Computed values

Formula & Symmetry & Functional & Result \\
\hline
tetragonal Zn$_2$YSi$_2$ & I4/mmm, tetragonal & r2SCAN & interband imaginary permittivity ε″ at 0.5 eV 26; interband imaginary permittivity ε″ at 0.75 eV 30; interband imaginary permittivity ε″ at 1 eV 30; interband imaginary permittivity ε″ at 1.25 eV 28; interband imaginary permittivity ε″ at 1.5 eV 28; interband imaginary permittivity ε″ at 2 eV 22 \\
orthorhombic Zn$_2$Rh & Cmcm, orthorhombic & r2SCAN & interband imaginary permittivity ε″ at 3 eV 11; interband imaginary permittivity ε″ at 5 eV 9.2 \\
orthorhombic AuCu$_3$Ba$_2$ & Fmmm, orthorhombic & r2SCAN & interband imaginary permittivity ε″ at 0.5 eV 29; interband imaginary permittivity ε″ at 0.75 eV 28; interband imaginary permittivity ε″ at 1 eV 20; interband imaginary permittivity ε″ at 1.25 eV 16; interband imaginary permittivity ε″ at 1.5 eV 19; interband imaginary permittivity ε″ at 2 eV 12 \\
orthorhombic Pd$_5$Lu$_3$ & Cmcm, orthorhombic & r2SCAN & interband imaginary permittivity ε″ at 0.5 eV 65; interband imaginary permittivity ε″ at 0.75 eV 36; interband imaginary permittivity ε″ at 1 eV 31; interband imaginary permittivity ε″ at 1.25 eV 28; interband imaginary permittivity ε″ at 1.5 eV 21; interband imaginary permittivity ε″ at 2 eV 15 \\
tetragonal Pt$_9$Ti$_2$Zr & P4/mmm, tetragonal & r2SCAN & interband imaginary permittivity ε″ at 0.5 eV 15; interband imaginary permittivity ε″ at 0.75 eV 19; interband imaginary permittivity ε″ at 1 eV 35; interband imaginary permittivity ε″ at 1.25 eV 31; interband imaginary permittivity ε″ at 1.5 eV 28; interband imaginary permittivity ε″ at 2 eV 42 \\
ScRh2Sb & I4/mmm & r2SCAN & interband imaginary permittivity ε″ at 3 eV 16; interband imaginary permittivity ε″ at 5 eV 11 \\
orthorhombic ZnCuSb$_2$ & Amm2, orthorhombic & r2SCAN & interband imaginary permittivity ε″ at 0.5 eV 37; interband imaginary permittivity ε″ at 0.75 eV 19; interband imaginary permittivity ε″ at 1 eV 13; interband imaginary permittivity ε″ at 1.25 eV 12; interband imaginary permittivity ε″ at 1.5 eV 14; interband imaginary permittivity ε″ at 2 eV 10 \\
Hf6RhIr5 & C2/m & r2SCAN & interband imaginary permittivity ε″ at 0.5 eV 47; interband imaginary permittivity ε″ at 0.75 eV 38; interband imaginary permittivity ε″ at 1 eV 28; interband imaginary permittivity ε″ at 1.25 eV 24; interband imaginary permittivity ε″ at 1.5 eV 24; interband imaginary permittivity ε″ at 2 eV 21 \\
EuCo₂As₂ & I4/mmm & r2SCAN & interband imaginary permittivity ε″ at 0.5 eV 37; interband imaginary permittivity ε″ at 0.75 eV 43; interband imaginary permittivity ε″ at 1 eV 30; interband imaginary permittivity ε″ at 1.25 eV 20; interband imaginary permittivity ε″ at 1.5 eV 18; interband imaginary permittivity ε″ at 2 eV 14 \\
tetragonal Al$_2$ZnPtY & I4mm, tetragonal & r2SCAN & interband imaginary permittivity ε″ at 0.5 eV 48; interband imaginary permittivity ε″ at 0.75 eV 57; interband imaginary permittivity ε″ at 1 eV 35; interband imaginary permittivity ε″ at 1.25 eV 29; interband imaginary permittivity ε″ at 1.5 eV 19; interband imaginary permittivity ε″ at 2 eV 13 \\
monoclinic In$_6$La$_5$Ba & P2/m, monoclinic & r2SCAN & interband imaginary permittivity ε″ at 0.5 eV 52; interband imaginary permittivity ε″ at 0.75 eV 39; interband imaginary permittivity ε″ at 1 eV 33; interband imaginary permittivity ε″ at 1.25 eV 30; interband imaginary permittivity ε″ at 1.5 eV 30; interband imaginary permittivity ε″ at 2 eV 23 \\
orthorhombic IrZrHf$_2$ & Cmcm, orthorhombic & r2SCAN & interband imaginary permittivity ε″ at 0.5 eV 81; interband imaginary permittivity ε″ at 0.75 eV 55; interband imaginary permittivity ε″ at 1 eV 35; interband imaginary permittivity ε″ at 1.25 eV 25; interband imaginary permittivity ε″ at 1.5 eV 27; interband imaginary permittivity ε″ at 2 eV 20 \\
tetragonal Fe$_2$LaGeSi & I4mm, tetragonal & r2SCAN & interband imaginary permittivity ε″ at 0.5 eV 38; interband imaginary permittivity ε″ at 0.75 eV 29; interband imaginary permittivity ε″ at 1 eV 25; interband imaginary permittivity ε″ at 1.25 eV 23; interband imaginary permittivity ε″ at 1.5 eV 21; interband imaginary permittivity ε″ at 2 eV 15 \\
tetragonal SnInAu$_{14}$ & P4/mmm, tetragonal & r2SCAN & interband imaginary permittivity ε″ at 3 eV 8.1; interband imaginary permittivity ε″ at 5 eV 5.1 \\
orthorhombic AuPdLaCa & Amm2, orthorhombic & r2SCAN & interband imaginary permittivity ε″ at 3 eV 8.8; interband imaginary permittivity ε″ at 5 eV 6.4 \\
TbAgSn & P63mc & r2SCAN & interband imaginary permittivity ε″ at 0.5 eV 3.1; interband imaginary permittivity ε″ at 0.75 eV 5.1; interband imaginary permittivity ε″ at 1 eV 19; interband imaginary permittivity ε″ at 1.25 eV 15; interband imaginary permittivity ε″ at 1.5 eV 15; interband imaginary permittivity ε″ at 2 eV 33 \\
tetragonal Ga$_7$AgBa$_2$ & P-4m2, tetragonal & r2SCAN & interband imaginary permittivity ε″ at 3 eV 17; interband imaginary permittivity ε″ at 5 eV 5.7 \\